First-principles data

Within r2SCAN+rVV10, HfFeRu4Ge2 (P4/mmm, No. 123) is found to have a unit cell volume (Z = 1) of 111.9 Å³.

Be2Ge2PAs3 (C2, No. 5) was studied in PBE0, where its conventional cell volume equals 304.7 Å³, its number of formula units Z equals 2 and its volume per atom equals 19.04 Å³.

CdSb (Pbca) was studied in BLYP, where its conventional cell volume (Z = 8) equals 529.4 Å³.

Within LDA, K2SrSnTe4 (I-42m) is found to have a unit cell volume of 531.5 Å³ and a number of atoms in the cell of 16.

Within Stillinger-Weber (force field), Hg4Se3Te (P3m1, No. 156) is found to have a conventional cell volume of 235.7 Å³, a number of formula units Z of 1 and a volume per atom of 29.46 Å³.

Within PET-OMat-S (machine-learned potential), AgPbAlAs2 (Pmmm) is found to have a unit cell volume of 139.8 Å³ and a number of formula units Z of 1.

Within HSE06, Zr6CN5 (R32, No. 155) is found to have a unit cell volume (hexagonal axes, 36 atoms) of 444.8 Å³.

HfSnTe4 (Pmn21, No. 31) was studied in r2SCAN+rVV10, where its unit cell volume equals 405.5 Å³ and its number of formula units Z equals 2.

Within r2SCAN+rVV10, Nb5Pb2Te2 (Cmmm, No. 65) is found to have a cell volume V (Z = 4) of 802.8 Å³.

AgCu2RuF8 (P-1, No. 2) was studied in r2SCAN, where its cell volume V equals 156.7 Å³ and its number of atoms in the cell equals 12.

Ag2AuSn (P3m1, No. 156) was studied in r2SCAN, where its unit-cell volume equals 78.43 Å³ and its number of formula units Z equals 1.

MgAg2 (Cmcm, No. 63) was studied in EAM (force field), where its volume of the conventional unit cell equals 224.3 Å³ and its number of atoms in the cell equals 12.

HfGeSi2O8 (Cmm2, No. 35) was studied in SevenNet-0+D3(BJ) (machine-learned potential), where its unit-cell volume equals 227.7 Å³ and its number of formula units Z equals 2.

Within r2SCAN, NaMgAlF6 (I-4, No. 82) is found to have a unit cell volume of 207.4 Å³ and a number of formula units Z of 2.

AuInPtSn (F-43m) was studied in revPBE, where its volume of the unit cell (Z = 4) equals 330.3 Å³.

zincblende cadmium selenide (F-43m, No. 216) was studied in revTPSS, where its unit cell volume (Z = 4) equals 233.0 Å³.

Within optB88-vdW, SrCd2Sb2 (P-3m1, No. 164) is found to have a conventional cell volume (5 atoms) of 159.0 Å³ and a volume per atom of 31.79 Å³.

Within r2SCAN+U+rVV10, ZnV2Cl6 (C2/m, No. 12) is found to have a unit cell volume (18 atoms) of 384.3 Å³.

Ge4SSeTe2 (Pmm2, No. 25) was studied in PBE, where its cell volume V equals 201.6 Å³ and its number of formula units Z equals 1.

AlB3N4 (P-6m2, No. 187) was studied in rev-vdW-DF2, where its volume of the conventional unit cell equals 85.82 Å³ and its number of formula units Z equals 1.

MgMnF4 (C2/c) was studied in HSE06, where its cell volume V (Z = 4) equals 278.4 Å³.

β′-ZnAg (Pm-3m) was studied in SevenNet-l3i5 (machine-learned potential), where its unit-cell volume (2 atoms) equals 32.54 Å³ and its volume per atom equals 16.27 Å³.

TiAl3-type Pd3In (I4/mmm) was studied in PET-OMat-S (machine-learned potential), where its unit cell volume (Z = 2) equals 131.6 Å³.

Within CHGNet 0.3.0+D3(BJ) (machine-learned potential), W2SSe3 (P3m1, No. 156) is found to have a unit cell volume of 116.4 Å³, a number of formula units Z of 1 and a volume per atom of 19.40 Å³.